DFT results

compound  symmetry  theory  result
Ta5Al3  P-4m2  DFT-r2SCAN  cell volume V (Z = 1) 136.4 Å³
zirconium diselenide  P6$_{3}$mc  DFT (LDA)  unit cell volume 143.5 Å³; number of atoms in the cell 6